{"formula": "C23H29O4P", "sg": "P1", "xc": "r2SCAN+rVV10 shifted to the HSE06 gap", "refractive index at 589 nm (at 52° from b)": 1.61, "refractive index at 589 nm (at 40° from c)": 1.70, "refractive index at 589 nm (at 33° from a)": 1.75}
{"formula": "Sb2TeSe2", "sg": "Pnma", "case": "carriers: electrons", "xc": "HSE06 with spin-orbit coupling where it matters, at 300 K", "density-of-states mass of the electrons in HSE06 [mₑ]": 0.71}
{"formula": "pyrite-type NiS2", "xc": "DFT-r2SCAN", "density [g/cm³]": 4.42, "energy above competing phases [meV/atom]": -52, "cohesive energy [eV/atom]": 3.95, "experiment": "density 4.435 g/cm³ (vaesite, 298 K, X-ray cell volume)"}
{"formula": "CsLuS2", "sg": "R-3m", "xc": "r2SCAN+rVV10", "gap slope with pressure [meV/GPa]": -50.8, "computed gap slope with log volume [eV]": 2.54, "computed least direct gap slope with log volume [eV]": 1.64, "hydrostatic bulk modulus [GPa]": 49.9}
{"formula": "Ba2As", "sg": "I4/mmm", "xc": "rVV10", "density of states within about 0.4 eV of the Fermi level [states/eV per atom]": 0.664}
{"formula": "Ir3AlB", "sg": "R-3m", "xc": "MACE-MPA-0 (machine-learned potential)", "remark": "without LO-TO splitting", "highest zone-center phonon frequency [cm⁻¹]": 641}
{"formula": "In2GeS", "sg": "I-42d", "xc": "r2SCANh", "computed band gap [eV]": 0.80}
{"formula": "Cu2CoHfSe4", "sg": "I-42m", "xc": "sX-LDA", "largest spin moment on one atom [μB]": 2.749}
{"formula": "NaAsS2", "sg": "P2_1/c", "xc": "r2SCAN+SOC", "undoped Seebeck coefficient (best conducting, 900 K) [μV/K]": -817, "undoped Seebeck coefficient (second, 900 K) [μV/K]": -609, "undoped Seebeck coefficient (third, 900 K) [μV/K]": -20}
{"formula": "Hg2Zn4S3Se3", "sg": "P3m1", "xc": "GW (G0W0 from r2SCAN)", "computed smallest direct gap [eV]": 1.464}
{"formula": "W2Cr3Si", "sg": "Amm2", "xc": "HSEsol", "volume [Å³ per atom]": 12.6}
{"formula": "Cs2ReI4Cl2", "sg": "C2/m", "xc": "r2SCAN+rVV10 shifted to the HSE06 gap", "computed onset above band gap [eV]": 0.22, "onset of direct absorption at 10 per μm [eV]": 2.54, "direct absorption at 589 nm [per μm]": 0.00, "efficiency of an ideal solar cell 0.5 μm thick by direct absorption [%]": 12.2}
{"formula": "Sr3Mg4Ga4", "sg": "Immm", "xc": "DFT-r2SCAN", "field gradient Vzz (Mg) [×10²¹ V/m²]": -0.47, "field gradient's asymmetry (Mg)": 0.43, "quadrupole coupling size (Mg) [MHz]": 2.25, "highest NQR line (Mg) [MHz]": 0.652}
{"formula": "MnRhGe", "sg": "Ima2", "xc": "DFT-r2SCAN", "plasma frequency [eV]": 2.58, "rms Fermi velocity [×10⁵ m/s]": 3.16, "resistivity times mean free path [×10⁻¹⁶ Ω m²]": 26.8, "lowest plasma frequency [eV]": 2.09, "highest plasma frequency [eV]": 3.22, "resistivity times mean free path along best axis [×10⁻¹⁶ Ω m²]": 16.6}
{"formula": "LuFe6Ge6", "sg": "P6/mmm", "xc": "DFT-r2SCAN", "reflectance (450 nm) [%]": 46, "reflectance (550 nm) [%]": 50, "reflectance (633 nm) [%]": 52, "reflectance (650 nm) [%]": 52}
{"formula": "TaWSeS3", "sg": "Pm", "xc": "r2SCAN+rVV10", "states at Fermi level with spin-orbit coupling [per eV per atom]": 0.35}
{"formula": "BaSe2", "sg": "C2/c", "xc": "HISS", "computed band gap by HISS [eV]": 2.05, "computed excess of the least direct gap over the band gap by HISS [eV]": 0.07}
{"formula": "Y5Pt2Bi", "sg": "I4/mcm", "xc": "DFT-r2SCAN", "states at the Fermi level [per eV per atom]": 0.80}
{"formula": "MgSb4Te7 (0001)", "sg": "P-3m1", "case": "Te termination above Sb, Te and Sb, from the bulk band edges", "xc": "DFT-HSE06", "surface ionization energy [eV]": 4.72}
{"formula": "NbNO2F6", "sg": "C2/m", "case": "at 0.5 GPa", "xc": "r2SCAN+D3(BJ)", "remark": "doubtful", "volume [Å³ per atom]": 12.9}
{"formula": "C16H6S6", "sg": "C2/c", "xc": "r2SCAN+rVV10", "distance to the next valence band [eV]": 0.00}
{"formula": "Ti3Ir2Ga", "sg": "P4/mmm", "xc": "DFT-r2SCAN", "states at Fermi level with spin-orbit coupling [per eV per atom]": 0.62}
{"formula": "Co3Pt on amorphous SiO2", "xc": "r2SCAN with HSE06 band edges", "remark": "a learned potential made the glass; doubtful", "hole barrier [eV]": 4.73}
{"formula": "Sb2OS2", "sg": "Pnma", "xc": "TASK", "computed excess of the least direct gap over the band gap in TASK [eV]": 0.00}
{"formula": "Ti2MoB2", "sg": "P4/mbm", "xc": "r2SCAN+SOC", "volume [Å³ per atom]": 11.5}
{"formula": "Y2Pd4ZnGa3", "sg": "P-4m2", "xc": "DFT-r2SCAN", "electrons per atom (filled shells, Ga 4s)": 1.2, "band centre from the Fermi level (filled shells, Ga 4s) [eV]": -6.83, "electrons per atom (filled shells, Ga 4p)": 2.4, "band centre from the Fermi level (filled shells, Ga 4p) [eV]": -3.00}
{"formula": "Hf3PtSe8", "sg": "P-3m1", "xc": "HSE06+D3(BJ)", "elastic constant C33 [GPa]": 56.63, "elastic constant C44 [GPa]": 21.12, "Poisson's ratio (Hill average)": 0.213}
{"formula": "AgSb2O6", "sg": "C2/m", "xc": "DFT-r2SCAN", "mean Bader basin volume (Ag) [Å³]": 15.8, "mean Bader basin volume (Sb) [Å³]": 9.1, "mean Bader basin volume (O) [Å³]": 13.5}
{"formula": "Ta2Co2AlSb", "sg": "I-42d", "case": "n-type conduction", "xc": "HSE06+SOC", "highest power factor over relaxation time (300 K) [×10¹⁰ W/(m K² s)]": 12, "highest power factor over relaxation time (600 K) [×10¹⁰ W/(m K² s)]": 31, "highest power factor over relaxation time (900 K) [×10¹⁰ W/(m K² s)]": 57}
{"formula": "TaAu2", "sg": "I4/mmm", "xc": "r2SCAN+rVV10", "plasma frequency along a [eV]": 4.29, "plasma frequency along b [eV]": 4.29, "plasma frequency along c [eV]": 4.48, "highest plasma frequency of any direction [eV]": 4.48}
{"formula": "CrSb2Se4", "sg": "C2/m", "xc": "r2SCAN+rVV10", "net magnetic moment [μB per atom]": 0.57}
{"formula": "Rb2MgCdF6", "sg": "Fm-3m", "case": "(001) biaxial strain, ε = +1.5%", "xc": "DFT-PBEsol", "computed band gap [eV]": 4.97}